{"formula": "PtP₄F₁₂", "sg": "#217", "xc": "r²SCAN+rVV10", "mean electron mass [electron masses]": 4.00}
{"formula": "HfCl2", "sg": "P21/m", "xc": "r²SCAN+rVV10", "mean electron mass [electron masses]": 0.63}
{"formula": "Fe₂CaSrO₅", "sg": "#33", "xc": "r²SCAN+U", "mean electron mass [electron masses]": 13.00}
{"formula": "PbMgSn2Br8", "sg": "P2/m", "xc": "r²SCAN+rVV10", "mean electron mass [electron masses]": 0.60}
{"formula": "Mo₄O₁₁", "sg": "#1", "xc": "r²SCAN+U", "mean electron mass [electron masses]": 0.91}
{"formula": "AlGaBAs₃", "sg": "#156", "xc": "SCAN", "mean electron mass [electron masses]": 0.12}
{"formula": "VSrF₆", "sg": "#166", "xc": "r²SCAN", "remark": "doubtful", "mean electron mass [electron masses]": 7.94}
{"formula": "C8H24N4P4", "sg": "I41/a", "xc": "r²SCAN+rVV10", "mean electron mass [electron masses]": 0.65}
{"formula": "disodium trisulfide (Na₂S₃)", "sg": "#43", "xc": "GGA-PBEsol", "remark": "doubtful", "mean electron mass [electron masses]": 0.94}
{"formula": "YSrSe₂F", "sg": "#129", "xc": "r²SCAN", "mean electron mass [electron masses]": 0.39}
{"formula": "Rb₂Se₂S", "sg": "#36", "xc": "r²SCAN+rVV10", "mean electron mass [electron masses]": 0.55}
{"formula": "HgPbTl₂O₂", "sg": "#11", "xc": "r²SCAN+rVV10", "mean electron mass [electron masses]": 0.23}
{"formula": "AuInSc₂O₆", "sg": "#2", "xc": "r²SCAN", "remark": "doubtful: two programs disagree under PBEsol", "mean electron mass [electron masses]": 2.23}
{"formula": "InRb₄Br₅", "sg": "#79", "xc": "r²SCAN+rVV10", "mean electron mass [electron masses]": 0.62}
{"formula": "WTlK₂Br₈", "sg": "#2", "xc": "r²SCAN+U+rVV10", "mean electron mass [electron masses]": 3.60}
{"formula": "C₁₃H₁₁Br₂N₂Sb", "sg": "#8", "case": "+2% (001) biaxial strain", "xc": "LAK", "remark": "doubtful", "mean electron mass [electron masses]": 3.36}
{"formula": "LaBaO₂Cl", "sg": "#99", "xc": "GGA-PBEsol", "mean electron mass [electron masses]": 0.53}
{"formula": "Li2PaNpN4", "sg": "I-4m2", "xc": "r²SCAN", "mean electron mass [electron masses]": 5.50}
{"formula": "SiGe4", "sg": "R-3m", "xc": "mBJ", "remark": "doubtful", "mean electron mass [electron masses]": 0.10}
{"formula": "Ag₆CaCl₈", "sg": "#147", "xc": "r²SCAN+rVV10", "mean electron mass [electron masses]": 0.34}
{"formula": "NbF5", "sg": "P4/n", "case": "at 6 GPa", "xc": "vdW-DF", "mean electron mass [electron masses]": 2.68}
{"formula": "MoMgCa₂O₆", "sg": "#14", "xc": "r²SCAN", "mean electron mass [electron masses]": 1.90}
{"formula": "URh₂O₆", "sg": "#136", "xc": "r²SCAN", "mean electron mass [electron masses]": 22.00}
{"formula": "CdCu₂SiTeS₃", "sg": "#8", "xc": "r²SCAN", "mean electron mass [electron masses]": 0.22}
{"formula": "BrCl", "sg": "Cmcm", "xc": "r²SCAN+rVV10", "mean electron mass [electron masses]": 1.80}
{"formula": "AlInScN₃", "sg": "#156", "xc": "LDA (VWN)", "mean electron mass [electron masses]": 0.52}
{"formula": "Sn₂InLiCl₆", "sg": "#146", "xc": "r²SCAN+rVV10", "mean electron mass [electron masses]": 1.00}
{"formula": "C7H8ClNO", "sg": "P21/c", "xc": "r²SCAN+rVV10", "mean electron mass [electron masses]": 4.10}
{"formula": "BaSrTi2Sn4O12", "sg": "I4mm", "case": "+1% biaxial strain in the (001) plane", "xc": "GGA-PBEsol", "remark": "doubtful", "mean electron mass [electron masses]": 0.74}
{"formula": "InAlSb2", "sg": "R3m", "xc": "r²SCAN+rVV10", "mean electron mass [electron masses]": 0.15}
{"formula": "orthorhombic perovskite TmLaO₃", "xc": "r²SCAN", "mean electron mass [electron masses]": 3.00}
{"formula": "K₃NpP₂O₈", "sg": "#11", "xc": "r²SCAN", "mean electron mass [electron masses]": 25.00}